tetragonal B2O4Zn [No. 82] was studied in r2SCAN+rVV10, where its conventional cell volume equals 115.2 Å³ and its number of atoms in the cell equals 14.

rhombohedral Li$_2$CdSnBr$_6$ [R3] was studied in PET-OMat-S (machine-learned potential), where its unit cell volume (hexagonal axes) equals 855.2 Å³ and its number of formula units Z equals 3.

trigonal MoNb$_2$N$_3$ [P$\bar{3}$m1] was studied in GGA-PBE, where its volume of the conventional unit cell (12 atoms) equals 127.1 Å³ and its volume per atom equals 10.59 Å³.

Within MACE-MPA-0 (machine-learned potential), tetragonal V$_5$MoRu$_4$ [P4/mmm] is found to have a conventional cell volume (10 atoms) of 138.3 Å³.

double perovskite Cs$_2$CuInBr$_6$ was studied in HSEsol, where its cell volume (40 atoms) equals 1216 Å³.

Within r²SCAN, tetragonal CaMg$_4$Zn$_2$ [P4$_2$/mnm] is found to have a volume of the unit cell of 312.3 Å³ and a number of formula units Z of 2.

Within r²SCAN, tetragonal La$_3$Sn$_2$ [P4/mbm] is found to have a unit cell volume (Z = 2) of 337.4 Å³.

Within r²SCAN, rhombohedral WMoCr$_2$C$_4$ [R$\bar{3}$m] is found to have a volume of the unit cell (hexagonal axes) of 226.6 Å³ and a number of atoms in the cell of 24.

Within RPBE, trigonal ZrSeS [P3m1] (remark: it relaxed far from the starting structure) is found to have a cell volume V (3 atoms) of 98.25 Å³.

monoclinic SrY$_5$S$_6$ [C2/m] was studied in r²SCAN, where its unit cell volume (Z = 2) equals 525.4 Å³.

Within GGA-PBEsol, rhombohedral silver niobate (AgNbO$_3$) [R$\bar{3}$] is found to have a volume of the unit cell (hexagonal axes) of 395.5 Å³ and a number of atoms in the cell of 30.

Within SCAN+rVV10, cubic PuAl$_3$ [Pm$\bar{3}$m] (remark: not the ground state) is found to have a conventional cell volume (4 atoms) of 75.05 Å³.

tetragonal HfPdAg [P4/nmm] was studied in r²SCAN, where its unit cell volume equals 106.0 Å³ and its number of atoms in the cell equals 6.

Sm3Co2Ge7 [Cmmm] was studied in r²SCAN, where its volume of the conventional unit cell (Z = 2) equals 448.1 Å³.

ZrPdGe [Pnma] was studied in PET-OMAD-S (machine-learned potential), where its cell volume (12 atoms) equals 200.7 Å³ and its volume per atom equals 16.72 Å³.

Within r²SCAN, triclinic Mg$_5$Zn$_{11}$O(OH)$_{15}$F$_{15}$ [P1] is found to have a cell volume (Z = 1) of 566.7 Å³ and a volume per atom of 9.140 Å³.